First-principles data

1. chalcopyrite AgGaSe2 (I-42d), holes: HSE06 with spin–orbit coupling S (900 K, doping 1e+18 cm⁻³) 671 μV K⁻¹, S (900 K, doping 1e+19 cm⁻³) 474 μV K⁻¹, S (900 K, doping 1e+20 cm⁻³) 287 μV K⁻¹, S (900 K, doping 1e+21 cm⁻³) 137 μV K⁻¹
2. monoclinic Mo2 O9 Zn3 (#11), conduction electrons: HSE06 with spin–orbit coupling (remark: The electrons are so heavy that they may hop rather than move in bands, which the calculation assumes) S (900 K, doping 1e+18 cm⁻³) -792 μV K⁻¹, S (900 K, doping 1e+19 cm⁻³) -594 μV K⁻¹, S (900 K, doping 1e+20 cm⁻³) -396 μV K⁻¹, S (900 K, doping 1e+21 cm⁻³) -199 μV K⁻¹
3. BaZnAs2O7 (P21/c), holes: r2SCAN with spin–orbit coupling (remark: The holes are so heavy that they may hop rather than move in bands, which the calculation assumes) S (900 K, doping 1e+18 cm⁻³) 820 μV K⁻¹, S (900 K, doping 1e+19 cm⁻³) 622 μV K⁻¹, S (900 K, doping 1e+20 cm⁻³) 423 μV K⁻¹, S (900 K, doping 1e+21 cm⁻³) 224 μV K⁻¹
4. tetragonal Ba3 Lu2 O6 (#139), mobile holes (h⁺): r2SCAN with spin–orbit coupling S (900 K, doping 1e+18 cm⁻³) 802 μV K⁻¹, S (900 K, doping 1e+19 cm⁻³) 604 μV K⁻¹, S (900 K, doping 1e+20 cm⁻³) 406 μV K⁻¹, S (900 K, doping 1e+21 cm⁻³) 213 μV K⁻¹